DFT results

## CaMnOsP2 (space group I-4m2)
r2SCAN meta-GGA results
magnetic moment per atom: 0.0 μ_B/atom

## CeMnO6Pb2 (space group C2/m)
r2SCAN+U results
splitting between the top valence band and the next same-spin band: 0.34 eV

## Mn3Pd20P6 (space group Fm-3m)
r2SCAN meta-GGA results
bulk elastic modulus: 169 GPa

## KYBeF6 (space group P21/m)
r2SCAN meta-GGA results
E_hull: 0.0 meV per atom
crystal binding energy relative to isolated atoms: 5.45 eV per atom
mass density: 3.54 g cm⁻³

## Cu2HgS4Si (space group I-42m)
r2SCAN meta-GGA results
binding energy E_b of the Frohlich hole polaron: 25 meV
electron Fröhlich polaron binding energy: 11 meV

## AgPdSb6 (space group C2/m)
r2SCAN+rVV10 results
calculated band gap E_g: 0.0 eV

## TlIn4Br5 (space group Immm)
r2SCAN+rVV10 results
thallium 6s occupation number per atom: 2.0
thallium 6s band centre (filled states only, valence band top at zero): -4.84 eV
thallium 6p occupation number per atom: 0.8
indium 5s occupation number per atom: 1.9
indium 5s band centre (filled states only, valence band top at zero): -3.13 eV
indium 5p occupation number per atom: 0.8

## HfSSe5Sn2 (space group P3m1)
r2SCAN+D3(BJ) results
heat of formation: -0.9 eV per atom

## AgAl2Au2Y (space group P-3m1)
r2SCAN meta-GGA results
stiffness matrix element C11: 198 GPa
stiffness matrix element C12: 87.3 GPa
stiffness matrix element C13: 75.6 GPa
stiffness matrix element C33: 103 GPa
stiffness matrix element C44: 43.2 GPa
stiffness matrix element C14: -2.1 GPa

## La2MnN3 (space group Immm), temperature: 600 K
r2SCAN meta-GGA results
median mean free path of heat-carrying phonons: 9.2 nm
median phonon group velocity (heat-carrying modes): 3.1 km/s
median lifetime of heat-carrying phonons: 3.4 ps

## AsS2Sb2 (space group C2/m), Nb(Sb) center (3-fold site), substituted fraction x = 1/12
PBEsol+DMFT results
max. long-lived d moment (PM state): 0.274 Bohr magnetons
largest instantaneous d-electron local moment: 1.671 Bohr magnetons

## Sc4Si (space group P-42_1c)
r2SCAN meta-GGA results
maximum magnetic moment on an individual atom: 0.25 Bohr magnetons
magnetization: 0.21 T
absolute spin polarisation at the Fermi level: 71 %
energy by which FM order is favored over the best competing order: 9 meV per magnetic atom

## Mg2Ni3Sn (space group P6_3/mmc)
r2SCAN meta-GGA results
electronic density of states N(E_F) with SO coupling: 0.44 per eV per atom

## BiInSn2 (space group R3m)
r2SCAN+rVV10 results
orbital-resolved DOS at E_F for In 5s (eV⁻¹ per In atom): 0.088
orbital-resolved DOS at E_F for In 5p (eV⁻¹ per In atom): 0.28
orbital-resolved DOS at E_F for Sn 5s (eV⁻¹ per Sn atom): 0.078
orbital-resolved DOS at E_F for Sn 5p (eV⁻¹ per Sn atom): 0.39
orbital-resolved DOS at E_F for Bi 6s (eV⁻¹ per Bi atom): 0.041
orbital-resolved DOS at E_F for Bi 6p (eV⁻¹ per Bi atom): 0.39

## Ga3Ge2O14SbSr3 (space group P321), V(Sr)[0] center, under strontium-rich conditions
r2SCAN meta-GGA results
formation energy: 11.1 eV

## O4ScY (space group Cm), under biaxial strain of -1% in the (010) plane
DFT-LDA results
mean atomic volume: 11 Å^3/atom